potassium gold mercury oxide (K₆Au₂HgO) (C2/m, No. 12)
functional: DFT-r2SCAN
small-sphere absorption in water over the 400–700 nm range: 18 μm²/μm³
small-sphere absorption in water over the 700–1350 nm range: 17 μm²/μm³

tantalum(110) (Im3̄m) on top of antimony selenide (100) (Pnma)
functional: r2SCAN+rVV10
remark: this method failed a lab check: work of separation
work of separation W_sep: 2.57 J/m²